{"compound": "Mg4Sr3Ge4", "space_group": "Immm, No. 71", "method": "r2SCAN meta-GGA", "mean formation energy of a set of vacancies [eV]": 1.00}
{"compound": "La3Ag11", "space_group": "Immm", "method": "r2SCAN meta-GGA", "L*": 83, "a* (CIELAB colour)": -2, "b*": 10, "C* value in CIELAB color space": 10}
{"compound": "NbY3O7", "space_group": "C222_1, No. 20", "system": "substitutional Ca on the Y site", "method": "r2SCAN, against HSE06's band edges", "donor CTL below the CB minimum [eV]": 3.45, "EA − EV [eV]": 0.97, "deepest defect level measured from the nearest band edge [eV]": 0.97}
{"compound": "Mg8Au2In", "space_group": "C2/m", "method": "r2SCAN meta-GGA", "cell volume per atom [Å^3/atom]": 22}
{"compound": "Nb2Hg2O7", "space_group": "Fd-3m, No. 227", "method": "r2SCAN meta-GGA", "energy above the ground-state hull [meV per atom]": 0.0, "E_coh [eV atom⁻¹]": 5.06, "D_calc [g/cm³]": 8.06, "formation energy with SOC [eV atom⁻¹]": -1.995}
{"compound": "Sr2GeAsP", "space_group": "P2_1/m, No. 11", "method": "r2SCAN+rVV10", "worst-axis ρ0λ [×10⁻¹⁶ Ω m²]": 339}
{"compound": "TiHfCSb", "space_group": "P-3m1, No. 164", "method": "r2SCAN meta-GGA", "imaginary part of the interband dielectric function at 3 eV": 12, "imaginary part of the interband dielectric function at 5 eV": 13}
{"compound": "GaMnMoC", "space_group": "P-6m2, No. 187", "method": "r2SCAN meta-GGA", "B0 [GPa]": 149}
{"compound": "InCuSTe", "space_group": "Cc, No. 9", "method": "PET-MAD-S 1.6 (machine-learned potential)", "remark": "without LO-TO splitting", "highest optical phonon frequency at Γ [cm^-1]": 291}
{"compound": "FeMnSi", "space_group": "P-62m, No. 189", "system": "(10-10) slab, 5.5 Å film", "method": "GGA-PBEsol", "calculated band-gap energy [eV]": 0.0}
{"compound": "SrNb2O6", "space_group": "P21/c", "system": "at 300 K", "method": "r2SCAN meta-GGA", "third- to second-order force ratio F3/F2 in percent at classical thermal displacements": 14, "percentage share of four-phonon interactions in the scattering of heat-conducting phonons": 4, "coherence contribution to lattice thermal conductivity in percent": 15}
{"compound": "Au2Pd9Nb", "space_group": "P4/mmm, No. 123", "method": "r2SCAN meta-GGA", "modulus of elasticity in shear [GPa]": 55.3, "Young's modulus [GPa]": 151, "Poisson's ratio": 0.36, "D_calc [g/cm³]": 12.9, "inverse volume compressibility [GPa]": 184, "universal anisotropy factor AU": 1.3}
{"compound": "In2Mg5Li2O9", "space_group": "Cm, No. 8", "system": "H interstitial", "method": "the study of a defect in DD-RSH-CAM (with r2SCAN+rVV10's lattice and size correction)", "interstitial H donor level below the CBM (DD-RSH-CAM) [eV]": 0.25, "DD-RSH-CAM acceptor ionisation energy of the defect, measured from the valence band edge [eV]": 6.00, "DD-RSH-CAM depth of the defect's deepest level from the nearer band edge [eV]": 0.25, "ΔE_form(H_i, q = +1, EF = E_VBM) from DD-RSH-CAM with a H2(g) reservoir [eV]": -3.20}
{"compound": "HfAg2Ba2S5", "space_group": "C2/m, No. 12", "method": "GGA-PBEsol", "B0 [GPa]": 67}
{"compound": "Sc2O3", "space_group": "Pbcn, No. 60", "system": "(201) slab", "method": "r2SCAN meta-GGA", "remark": "perhaps lowered by a distortion", "surface energy γ [J m-2]": 1.6}
{"compound": "Ti5NbO12", "space_group": "C2/m, No. 12", "method": "HSE06 hybrid DFT", "density of states within about 0.4 eV of the Fermi energy [states/eV per atom]": 0.371}
{"compound": "Al2SrSb2O7", "space_group": "R32, No. 155", "method": "r2SCAN meta-GGA", "remark": "signs depend on the cell's orientation", "ionic contribution to the Pockels coefficient r11 [pm/V]": 0.00, "ionic contribution to the Pockels coefficient r41 [pm/V]": 0.44}
{"compound": "Al8SbAs7", "space_group": "F-43m, No. 216", "system": "H interstitial, in the growth that favours it most", "method": "r2SCAN with HSE06 band edges", "defect formation energy at the valence band maximum (q = +1) [eV]": 1.22, "defect formation energy at the valence band maximum (q = -1) [eV]": 2.56}
{"compound": "Sr2InReO6", "space_group": "P21/c", "method": "r2SCAN meta-GGA", "rate of change of the band gap with pressure [meV/GPa]": -7.7, "calculated band gap volume deformation potential [eV]": 1.25, "calculated change in the smallest direct energy gap per unit volumetric strain [eV]": 0.84, "volume scaling exponent of the magnetic moment": 0.07, "inverse volume compressibility [GPa]": 162}
{"compound": "Zn2GeSiAs4", "space_group": "I-42m, No. 121", "method": "r2SCAN meta-GGA", "Ge quadrupolar coupling constant CQ (absolute value) [MHz]": 3.44, "frequency of the uppermost Ge NQR line [MHz]": 0.574, "EFG Vzz (Si) [×10²¹ V/m²]": -0.011, "Si-site field-gradient asymmetry parameter": 0.00, "EFG Vzz (As) [×10²¹ V/m²]": -20.2, "As-site field-gradient asymmetry parameter": 0.73}
{"compound": "Sn2Zn3PtRh", "space_group": "P6_3/mmc, No. 194", "method": "r2SCAN meta-GGA", "imaginary part of the interband dielectric function at 3 eV": 12, "imaginary part of the interband dielectric function at 5 eV": 7.9}
{"compound": "rock-salt CaSe", "space_group": "Fm-3m, No. 225", "method": "HSE06+D3", "cell volume per atom [Å^3/atom]": 25}
{"compound": "Ag4K2S3", "space_group": "C2/m, No. 12", "method": "r2SCAN meta-GGA", "energy above the ground-state hull [meV per atom]": 0.0, "E_coh [eV atom⁻¹]": 3.06, "D_calc [g/cm³]": 4.88}
{"compound": "CaZnBi2", "space_group": "P4/nmm", "method": "r2SCAN, for the best-conducting or the mean polarisation", "remark": "above a zero of ε1 at 1.60 eV that is too damped to count", "ħω_p of the lowest plasmon (most conductive polarisation or polarisation average) [eV]": 12.68}